Simulation summary

* Al2 Ga2 N3 P1 (I-42m, tetragonal): DFT (LDA) unit-cell volume 404.0 Å³, number of formula units Z 4, volume per atom 12.63 Å³
* O3 Se1 Tl2 (Cm, monoclinic): r2SCAN+rVV10 volume of the conventional unit cell 469.7 Å³, number of atoms in the cell 24
* C1 Nb2 Pb1 (P6$_3$/mmc, hexagonal): vdW-DF2 conventional cell volume (Z = 2) 146.0 Å³, volume per atom 18.26 Å³
* LaRhGa (Amm2): PET-OMat-S (machine-learned potential) volume of the unit cell 137.0 Å³, number of formula units Z 2, volume per atom 22.84 Å³
* CsCl-type AuZn: DFT (PBE) cell volume (2 atoms) 32.42 Å³
* Ni3 Si5 Tb2 (Ibam, orthorhombic): DFT (PBE) conventional cell volume (40 atoms) 604.8 Å³
* Ca1 Ge1 Se2 (Pm, monoclinic): DFT (PBEsol) cell volume (Z = 1) 96.54 Å³
* As2 Ga3 Sb1 (C222, orthorhombic): PET-OMat-S (machine-learned potential) volume of the conventional unit cell (Z = 4) 619.7 Å³
* Cu5 Eu1 K1 Pd5 (Cmm2, orthorhombic): DFT (PBEsol) conventional cell volume 396.7 Å³, number of atoms in the cell 24
* Br4 O1 Rb6 (R-3c, rhombohedral): r2SCAN+rVV10 unit cell volume (hexagonal axes) 2360 Å³, number of formula units Z 6
* Al1 Au1 Ti1 Zn1 (Pmmm, orthorhombic): hybrid DFT (HSE06) volume of the conventional unit cell 62.76 Å³, number of atoms in the cell 4
* Au2 Cs1 Rb1 Se4 Te2 (C2, monoclinic): DFT (PBEsol) conventional cell volume 621.1 Å³, number of formula units Z 2
* CuPt-ordered InGaSb$_2$: DFT (r2SCAN) cell volume V (hexagonal axes) 384.7 Å³, number of atoms in the cell 12
* Cu1 Pt1 Sc2 V2 (P4/mmm, tetragonal): DFT (PBEsol) unit cell volume (6 atoms) 95.33 Å³, volume per atom 15.89 Å³
* As3 Bi1 Pd4 Sr2 (P-4m2, tetragonal): DFT (PBEsol) unit cell volume (10 atoms) 207.4 Å³, volume per atom 20.74 Å³
* 4H-SnSe$_2$: HSE06+D3 cell volume V (6 atoms) 147.9 Å³, volume per atom 24.65 Å³